{"compound": "NZP-type calcium zirconium phosphate", "method": "r²SCAN", "electron Frohlich coupling": 12.1, "hole Frohlich coupling": 7.20, "mean longitudinal polar phonon [meV]": 76}
{"compound": "MnFeB₂", "space_group": "P2₁/m, monoclinic", "system": "(1 0 0) surface plane, FeB termination above MnB", "method": "r²SCAN", "moment within spheres of topmost atoms (Fe) [μB]": 2.26, "moment within spheres of topmost atoms (Mn) [μB]": 2.59}
{"compound": "Ba₂S₃", "space_group": "Cm, monoclinic", "method": "r2SCAN+rVV10", "electrons per atom (filled shells, Ba 5p)": 6.0, "band centre from the valence band top (filled shells, Ba 5p) [eV]": -12.19, "electrons per atom (filled shells, S 3p)": 5.0, "band centre from the valence band top (filled shells, S 3p) [eV]": -1.89}
{"compound": "half-Heusler ThPtSn", "system": "holes", "method": "r2SCAN + spin-orbit coupling", "remark": "The undoped crystal's own electrons and holes change the coefficient by 10 μV/K or more up to 10¹⁸ per cm³ at 600 K and up to 10¹⁹ at 900 K, and the second set's often at heavier doping and lower temperature too. Those values hang on the gap, and on giving electrons and holes the same relaxation time. HSE06 gives these bands a gap of 0.95 eV", "Seebeck coefficient at 900 K (doping 1e+18 per cm³) [μV/K]": 69, "Seebeck coefficient at 900 K (doping 1e+19 per cm³) [μV/K]": 396, "Seebeck coefficient at 900 K (doping 1e+20 per cm³) [μV/K]": 324, "Seebeck coefficient at 900 K (doping 1e+21 per cm³) [μV/K]": 143}
{"compound": "LiLaGe", "space_group": "P6̄2m, hexagonal", "method": "r²SCAN", "states at the Fermi level [per eV per atom]": 0.017}
{"compound": "Ru₆GeSi₂", "space_group": "P6̄, hexagonal", "method": "HISS+SOC", "density of states within about 0.2 eV of the Fermi level [states/eV per atom]": 0.266}
{"compound": "ZrCoGe", "space_group": "P4/nmm, tetragonal", "method": "r²SCAN", "magnetisation [T]": 0.22, "spin polarisation at Fermi level [%]": 22}
{"compound": "Sr₂Ag₂USe₅", "space_group": "C2/m, monoclinic", "method": "r2SCAN+rVV10 shifted to the HSE06 gap", "calculated onset above band gap [eV]": 0.27, "onset of direct absorption at 10 per μm [eV]": 2.69, "direct absorption at 589 nm [per μm]": 1.8, "efficiency of an ideal solar cell 0.5 μm thick by direct absorption [%]": 18.0}
{"compound": "K3In(IO3)6", "space_group": "P-1", "method": "r²SCAN", "electron density of states mass [m_e]": 2.3, "effective density of conduction states at 300 K [per cm³]": 8.7e+19, "distance to the next conduction band [eV]": 0.27, "hole mass [m_e]": 5.2, "hole density of states mass [m_e]": 5.5, "effective density of valence states at 300 K [per cm³]": 3.2e+20}
{"compound": "Li₂CuAsS₄", "space_group": "I4̄, tetragonal", "method": "r²SCAN", "shear modulus [GPa]": 20, "Young's modulus [GPa]": 53}
{"compound": "Pnma GeS(001) deposited on R3m GeTe(112̄0)", "method": "r2SCAN+rVV10 with HSE06 band edges", "conduction offset (film less substrate) [eV]": 0.661}
{"compound": "Ti8C5", "space_group": "R-3m", "system": "(01-15) surface", "method": "r²SCAN", "surface energy [J/m2]": 2.55}
{"compound": "Fr₂NaFeCl₆", "space_group": "Fm3̄m, cubic", "system": "V_Cl× defect, supercell size: 30 atoms, reference: pure elements", "method": "GGA-PBEsol", "formation energy [eV]": 1.30}
{"compound": "Tl2In2Ga2Te9", "space_group": "P-4", "system": "temperature: 300", "method": "r2SCAN+rVV10", "share of the heat-carrying phonons' scattering that is by four-phonon collisions at 300 K by the Boltzmann equation in r2SCAN [%]": 27.7, "free path beyond which half of the heat is carried at 300 K by the Boltzmann equation in r2SCAN [nm]": 3.9}
{"compound": "4H-SnS2", "space_group": "P63mc", "system": "at 4.5 GPa", "method": "r2SCAN+D3(BJ)", "lattice constant a [Å]": 3.604, "lattice constant c [Å]": 11.07, "density [g/cm³]": 4.878, "mean distance to the nearest neighbour [Å]": 2.542, "shortest distance from Sn to its first shell of neighbours [Å]": 2.541, "longest distance from Sn to its first shell of neighbours [Å]": 2.544, "expt.": "SnS2 (berndtite-4H, P63mc) at ambient pressure: a = 3.65, c = 11.8 Å; SnS2 (hexagonal, P-3m1) at ambient pressure: density 4.5 g/cm³"}
{"compound": "Ti₃Ni₂₀B₆", "space_group": "Fm3̄m, cubic", "method": "r²SCAN", "interband ε2 (3 eV)": 16, "interband ε2 (5 eV)": 7.9}
{"compound": "Na2Li6PtO6", "space_group": "R-3", "method": "r²SCAN", "energy above hull [meV/atom]": 21, "cohesive energy [eV/atom]": 3.99, "density [g/cm³]": 4.62, "formation energy with spin-orbit coupling [eV/atom]": -1.710}
{"compound": "Zn₂Ti₃O₈", "space_group": "P6₃mc, hexagonal", "method": "r²SCAN", "mean electronic permittivity": 5.25}
{"compound": "Ni₂Rh", "space_group": "Immm, orthorhombic", "method": "r²SCAN", "mean interband ε2 from 800 to 2500 nm": 62}
{"compound": "Ti₂NbPt", "space_group": "Fm3̄m, cubic", "method": "SevenNet-0 (machine-learned potential)", "lowest optical phonon at the zone centre (negative if imaginary) [cm⁻¹]": 88.96}
{"compound": "olivine-type beryllium aluminum oxide", "method": "vdW-DF3-opt2", "isotropic shear modulus [GPa]": 154, "isotropic Young's modulus [GPa]": 374, "isotropic Poisson's ratio": 0.219, "elastic constant C11 [GPa]": 418, "elastic constant C12 [GPa]": 118, "elastic constant C13 [GPa]": 105, "expt.": "shear modulus 158.58 GPa (olivine, 298 K, Hill average from single-crystal constants, ultrasonic pulse), Young's modulus 446 GPa, Poisson's ratio 0.3"}
{"compound": "CaZnO₂", "space_group": "P4/mmm, tetragonal", "method": "HSE", "elastic constant C44 [GPa]": 18.64, "Poisson's ratio (Hill average)": 0.313, "longitudinal speed of sound in a polycrystal [km/s]": 6.415, "transverse speed of sound in a polycrystal [km/s]": 3.349, "elastic Debye temperature [K]": 482.4}
{"compound": "YMoB₄", "space_group": "Pbam, orthorhombic", "system": "V_B defect, Wyckoff site 4h, x = 0.21, y = 0.81, z = 0.5, growth conditions giving the lowest defect formation energy", "method": "r2SCAN with HSE06 band edges", "formation energy with Fermi level in mid gap [eV]": 2.15}
{"compound": "RbPaS3", "space_group": "I4/mcm", "method": "HSEsol", "formation energy [eV/atom]": -1.74}